Simulation summary

a learned potential, on slabs that it relaxed and DFT didn't gives Cl1 F1 Gd2 O2 (Amm2) a mean surface energy of the equilibrium shape, from slabs that a learned potential relaxed and DFT didn't of 0.80 J/m², a share of the equilibrium shape on its main form of face, from slabs that a learned potential relaxed and DFT didn't of 38 %, a flatness of the equilibrium shape, from slabs that a learned potential relaxed and DFT didn't of 1.32, an elongation of the equilibrium shape, from slabs that a learned potential relaxed and DFT didn't of 1.07 and a sphericity of the equilibrium shape, from slabs that a learned potential relaxed and DFT didn't of 0.87.
a learned potential, on slabs that it relaxed and DFT didn't predicts that the magnesium zinc fluoride Mg3Zn2F10 (C2/m) has a mean surface energy of the equilibrium shape, from slabs that a learned potential relaxed and DFT didn't of 0.67 J/m², a share of the equilibrium shape on its main form of face, from slabs that a learned potential relaxed and DFT didn't of 29 %, a flatness of the equilibrium shape, from slabs that a learned potential relaxed and DFT didn't of 1.29, an elongation of the equilibrium shape, from slabs that a learned potential relaxed and DFT didn't of 1.11 and a sphericity of the equilibrium shape, from slabs that a learned potential relaxed and DFT didn't of 0.92.
a learned potential, on slabs that it relaxed and DFT didn't gives the europium ruthenium arsenide EuRu2As2 (I4/mmm) (face: (0 0 1)) a mean surface energy of the equilibrium shape, from slabs that a learned potential relaxed and DFT didn't of 1.40 J/m², a share of the equilibrium shape on its main form of face, from slabs that a learned potential relaxed and DFT didn't of 27 %, a flatness of the equilibrium shape, from slabs that a learned potential relaxed and DFT didn't of 1.76, an elongation of the equilibrium shape, from slabs that a learned potential relaxed and DFT didn't of 1, a sphericity of the equilibrium shape, from slabs that a learned potential relaxed and DFT didn't of 0.92 and a share of the equilibrium shape on {001}, from slabs that a learned potential relaxed and DFT didn't of 21 %.